Compound	Symmetry	Theory	Result
Rh3ZnO6	Cmmm, #65	DFT (r2SCAN)	energy above hull 100 meV/atom; cohesive energy 4.47 eV/atom; states at Fermi level 0.48 per eV per atom; unenhanced Sommerfeld coefficient 11.2 mJ/(mol K²); density 7.14 g/cm³
HfCoZnAl	F-43m	DFT (r2SCAN)	energy above hull 110 meV/atom; cohesive energy 4.38 eV/atom; states at Fermi level 0.18 per eV per atom; unenhanced Sommerfeld coefficient 1.68 mJ/(mol K²); density 9.37 g/cm³; formation energy with spin-orbit coupling -0.346 eV/atom
AuTeSe	P3m1, #156	r2SCAN+rVV10	energy above hull 72 meV/atom; cohesive energy 3.03 eV/atom; states at Fermi level 0.42 per eV per atom; unenhanced Sommerfeld coefficient 2.97 mJ/(mol K²); density 9.66 g/cm³; formation energy with spin-orbit coupling -0.030 eV/atom
Zr3CaN4	P6_3/mmc, #194	DFT (r2SCAN)	energy above hull 19 meV/atom; cohesive energy 6.64 eV/atom; states at Fermi level 0.21 per eV per atom; unenhanced Sommerfeld coefficient 3.92 mJ/(mol K²); density 6.08 g/cm³